Simulation summary

HSE predicts that monoclinic Lu2NBr3 (space group No. 12) has a calculated lowest direct bandgap of 3.30 eV and a calculated Eg (with SOC) of 2.87 eV.
r2SCAN+D3(BJ)-ATM gives orthorhombic Ag3ZnCd6Sr (space group No. 38) an atomic volume of 22 Å3/atom.
r²SCAN gives orthorhombic Rh2Sc7Se2 (space group No. 44) an average QTAIM atomic volume of Sc of 13.4 Å^3, an average QTAIM atomic volume of Rh of 35.2 Å^3 and an average QTAIM atomic volume of Se of 29.3 Å^3.
r²SCAN predicts that monoclinic Al2Si2O7(11-1) surface (space group No. 15) (terminated by 2 O over AlO) has an E_CBM − ESS (lowest unoccupied surface state) of 0.54 eV and a tensile surface stress τ averaged over in-plane directions of 4.8 N/m.
r2SCAN+rVV10 gives monoclinic Pt2La6Se3S (space group No. 12) an atomic volume of 28 Å3/atom.
r2SCAN+rVV10 predicts that amorphous SiBOxNy (Si:B = 95:5, O:N = 5:95) (remark: a learned potential made the glass) has a density ρ of 2.99 g/cm^3.
r2SCAN+rVV10 predicts that trigonal CrS2 (space group No. 164) has a free-carrier plasma frequency of 3.55 eV, a Fermi-surface rms average of vF of 4.00 ×10⁵ m/s, a ρ0 × λ of 16.1 ×10⁻¹⁶ Ω m², an ωp,min of 3.15 eV, a maximum plasma frequency of 3.73 eV and a resistivity–mean free path product along the best axis of 14.6 ×10⁻¹⁶ Ω m².
r2SCAN + SOC predicts that orthorhombic CuCsS4 (space group No. 19) (remark: The holes are so heavy that they may hop rather than move in bands, which the calculation assumes) has a Seebeck coefficient S of the undoped material at 900 K of -437 μV K⁻¹.
r²SCAN predicts that orthorhombic GaF3 (space group No. 63) has a specific heat at constant volume at 298 K of 0.637 J g⁻¹ K⁻¹.
r²SCAN gives orthorhombic PbPt2Ac (space group No. 51) a 6d orbital population per Ac atom (occupied states) of 2.1, an EF-referenced center of mass of the occupied Ac 6d partial DOS of -3.33 eV, a 5f orbital population per Ac atom (occupied states) of 0.5, an EF-referenced center of mass of the occupied Ac 5f partial DOS of -3.03 eV, a 5d orbital population per Pt atom (occupied states) of 8.9 and an EF-referenced center of mass of the occupied Pt 5d partial DOS of -3.23 eV.
r²SCAN predicts that rhombohedral Hf15Ba16TeO48 (space group No. 160) has an EST(h⁺) of 1.11 eV and a hole polaron level above the VBM of 2.33 eV.
r2SCAN+D3(BJ)-ATM predicts that orthorhombic VLuO4 (space group No. 63) has a calculated minimum direct band gap of 3.622 eV. Measurements on VLuO4 (I41/amd) find a band gap of 3.8 eV (single crystal).